First-principles data

La2Ir3PdSi4 (P-4m2) by r²SCAN-L → average DOS within approximately ±0.4 eV of the Fermi level 0.604 states/eV per atom
Mn2CoB2 (Cmmm), Ni-for-Mn substitution, Ni doping level: 8.33% by DFT (r2SCAN) → average DOS within approximately ±0.4 eV of the Fermi level 0.440 states/eV per atom, spin polarization near E_F -3.21 %, net spin magnetisation per cell 35.21 μB, largest atomic spin magnetic moment 2.624 μB